Calculated properties

| crystal | symmetry | method | unit-cell volume [Å³] | number of formula units Z | volume per atom [Å³] |
|---|---|---|---|---|---|
| HfZrB | No. 10 | DFT (r2SCAN) | 198.8 | 4 | 16.57 |